First-principles data

r2SCAN gives HfTi2InB (P4/mmm) a mean Bader basin volume (Hf) of 15.7 Å³, a mean Bader basin volume (Ti) of 12.0 Å³, a mean Bader basin volume (In) of 29.9 Å³ and a mean Bader basin volume (B) of 16.6 Å³.